Calculated properties

Compound & Space group & Theory & Result \\
\hline
SrPd₄Bi₂ intermetallic & P4₂/mnm & r2SCAN meta-GGA & ΔE_hull 37 meV atom⁻¹; atomisation energy per atom 3.72 eV atom⁻¹; DOS at EF 0.41 per eV per atom; bare electronic specific heat coefficient γ 6.79 mJ/(mol K²); density ρ 10.3 g/cm^3; energy of formation including the spin-orbit interaction -0.437 eV atom⁻¹ \\
YPt₂In₂ intermetallic & P4/nmm & r2SCAN meta-GGA & ΔE_hull 153 meV atom⁻¹; atomisation energy per atom 4.85 eV atom⁻¹; DOS at EF 0.44 per eV per atom; bare electronic specific heat coefficient γ 5.20 mJ/(mol K²); density ρ 11.01 g/cm^3; energy of formation including the spin-orbit interaction -0.777 eV atom⁻¹ \\
Cu₄Au intermetallic & C2/m & r2SCAN meta-GGA & ΔE_hull 37 meV atom⁻¹; atomisation energy per atom 3.80 eV atom⁻¹; DOS at EF 0.26 per eV per atom; bare electronic specific heat coefficient γ 3.10 mJ/(mol K²); density ρ 11.72 g/cm^3; energy of formation including the spin-orbit interaction -0.006 eV atom⁻¹ \\
magnesium indium arsenide MgInAs & R3̄m & r2SCAN+rVV10 & ΔE_hull 134 meV atom⁻¹; atomisation energy per atom 2.89 eV atom⁻¹; DOS at EF 0.17 per eV per atom; bare electronic specific heat coefficient γ 1.20 mJ/(mol K²); density ρ 4.73 g/cm^3 \\
AsIrO₆Rh & P3̄1c & r2SCAN meta-GGA & ΔE_hull 81 meV atom⁻¹; atomisation energy per atom 4.59 eV atom⁻¹; DOS at EF 0.35 per eV per atom; bare electronic specific heat coefficient γ 7.47 mJ/(mol K²); density ρ 8.51 g/cm^3; energy of formation including the spin-orbit interaction -1.000 eV atom⁻¹ \\
Ca2RhIrSn4 & Amm2 & r2SCAN meta-GGA & ΔE_hull 2 meV atom⁻¹; atomisation energy per atom 4.38 eV atom⁻¹; DOS at EF 0.34 per eV per atom; bare electronic specific heat coefficient γ 6.48 mJ/(mol K²); density ρ 7.94 g/cm^3; energy of formation including the spin-orbit interaction -0.654 eV atom⁻¹ \\
lithium uranium hafnium sulfide Li₃U₂HfS₆ & C2/m & r2SCAN meta-GGA & ΔE_hull 57 meV atom⁻¹; atomisation energy per atom 5.02 eV atom⁻¹; DOS at EF 0.25 per eV per atom; bare electronic specific heat coefficient γ 7.0 mJ/(mol K²); density ρ 6.05 g/cm^3; energy of formation including the spin-orbit interaction -1.694 eV atom⁻¹ \\
ZrNb₂Co intermetallic & P2₁/m & r2SCAN meta-GGA & ΔE_hull 144 meV atom⁻¹; atomisation energy per atom 5.83 eV atom⁻¹; DOS at EF 1.00 per eV per atom; bare electronic specific heat coefficient γ 9.44 mJ/(mol K²); density ρ 7.99 g/cm^3 \\
FeNiAl₅ intermetallic & Amm2 & r2SCAN meta-GGA & ΔE_hull 44 meV atom⁻¹; atomisation energy per atom 4.22 eV atom⁻¹; DOS at EF 0.19 per eV per atom; bare electronic specific heat coefficient γ 3.15 mJ/(mol K²); density ρ 4.31 g/cm^3 \\
scandium nickel rhodium phosphide Sc₂Ni₂Rh₄P & I4/mmm & r2SCAN meta-GGA & ΔE_hull 0.0 meV atom⁻¹; atomisation energy per atom 5.52 eV atom⁻¹; DOS at EF 0.63 per eV per atom; bare electronic specific heat coefficient γ 13.32 mJ/(mol K²); density ρ 8.32 g/cm^3 \\
Y2CuSn & P21/m & r2SCAN meta-GGA & ΔE_hull 75 meV atom⁻¹; atomisation energy per atom 4.42 eV atom⁻¹; DOS at EF 0.45 per eV per atom; bare electronic specific heat coefficient γ 4.28 mJ/(mol K²); density ρ 6.04 g/cm^3; energy of formation including the spin-orbit interaction -0.577 eV atom⁻¹ \\
cesium nickel plutonium sulfide Cs₂Ni₂PuS₄ & C2/m & r2SCAN meta-GGA & ΔE_hull 39 meV atom⁻¹; atomisation energy per atom 4.14 eV atom⁻¹; DOS at EF 0.34 per eV per atom; bare electronic specific heat coefficient γ 7.11 mJ/(mol K²); density ρ 5.58 g/cm^3; energy of formation including the spin-orbit interaction -1.279 eV atom⁻¹ \\
Y₆TiBi₂ intermetallic & P6̄2m & r2SCAN+rVV10 & ΔE_hull 42 meV atom⁻¹; atomisation energy per atom 4.49 eV atom⁻¹; DOS at EF 0.72 per eV per atom; bare electronic specific heat coefficient γ 15.21 mJ/(mol K²); density ρ 6.27 g/cm^3; energy of formation including the spin-orbit interaction -0.469 eV atom⁻¹ \\
Mg₃NbPd₁₂ intermetallic & P4/mmm & r2SCAN meta-GGA & ΔE_hull 18 meV atom⁻¹; atomisation energy per atom 4.28 eV atom⁻¹; DOS at EF 0.85 per eV per atom; bare electronic specific heat coefficient γ 32.0 mJ/(mol K²); density ρ 9.84 g/cm^3 \\
La₂Ir₃AgGa₄ intermetallic & P4̄m2 & r2SCAN meta-GGA & ΔE_hull 66 meV atom⁻¹; atomisation energy per atom 5.03 eV atom⁻¹; DOS at EF 0.80 per eV per atom; bare electronic specific heat coefficient γ 18.8 mJ/(mol K²); density ρ 10.62 g/cm^3; energy of formation including the spin-orbit interaction -0.681 eV atom⁻¹ \\
La₆P₂Sb₃Se & C2/m & r2SCAN+rVV10 & ΔE_hull 32 meV atom⁻¹; atomisation energy per atom 5.38 eV atom⁻¹; DOS at EF 0.23 per eV per atom; bare electronic specific heat coefficient γ 6.4 mJ/(mol K²); density ρ 5.95 g/cm^3; energy of formation including the spin-orbit interaction -1.751 eV atom⁻¹ \\
Y₃Ru₂Ag intermetallic & P4/mmm & r2SCAN meta-GGA & ΔE_hull 0.0 meV atom⁻¹; atomisation energy per atom 5.01 eV atom⁻¹; DOS at EF 0.46 per eV per atom; bare electronic specific heat coefficient γ 6.48 mJ/(mol K²); density ρ 7.60 g/cm^3 \\
Sr₂Cu₅Al₅ intermetallic & Amm2 & r2SCAN meta-GGA & ΔE_hull 40 meV atom⁻¹; atomisation energy per atom 3.70 eV atom⁻¹; DOS at EF 0.33 per eV per atom; bare electronic specific heat coefficient γ 9.5 mJ/(mol K²); density ρ 4.76 g/cm^3 \\
V2CSe & P63/mmc & r2SCAN meta-GGA & ΔE_hull 186 meV atom⁻¹; atomisation energy per atom 5.52 eV atom⁻¹; DOS at EF 0.65 per eV per atom; bare electronic specific heat coefficient γ 6.12 mJ/(mol K²); density ρ 6.52 g/cm^3 \\
magnesium palladium antimonide Mg₅Pd₆Sb & Cmmm & r2SCAN meta-GGA & ΔE_hull 7 meV atom⁻¹; atomisation energy per atom 3.66 eV atom⁻¹; DOS at EF 0.36 per eV per atom; bare electronic specific heat coefficient γ 10.3 mJ/(mol K²); density ρ 7.55 g/cm^3; energy of formation including the spin-orbit interaction -0.678 eV atom⁻¹ \\
CoNi5Ir6 & Immm & r2SCAN meta-GGA & ΔE_hull 72 meV atom⁻¹; atomisation energy per atom 5.84 eV atom⁻¹; DOS at EF 0.81 per eV per atom; bare electronic specific heat coefficient γ 22.9 mJ/(mol K²); density ρ 16.64 g/cm^3; energy of formation including the spin-orbit interaction 0.039 eV atom⁻¹ \\
ZrPt₂Au intermetallic & I4/mmm & r2SCAN meta-GGA & ΔE_hull 26 meV atom⁻¹; atomisation energy per atom 6.03 eV atom⁻¹; DOS at EF 0.30 per eV per atom; bare electronic specific heat coefficient γ 2.80 mJ/(mol K²); density ρ 16.69 g/cm^3; energy of formation including the spin-orbit interaction -0.894 eV atom⁻¹ \\
Sc3Zr2Al3 & Immm & r2SCAN meta-GGA & ΔE_hull 62 meV atom⁻¹; atomisation energy per atom 4.65 eV atom⁻¹; DOS at EF 0.77 per eV per atom; bare electronic specific heat coefficient γ 14.48 mJ/(mol K²); density ρ 4.05 g/cm^3 \\
cobalt beryllium silicide Co₆Be₅Si & Cmmm & r2SCAN meta-GGA & ΔE_hull 1 meV atom⁻¹; atomisation energy per atom 4.64 eV atom⁻¹; DOS at EF 0.49 per eV per atom; bare electronic specific heat coefficient γ 13.9 mJ/(mol K²); density ρ 6.73 g/cm^3 \\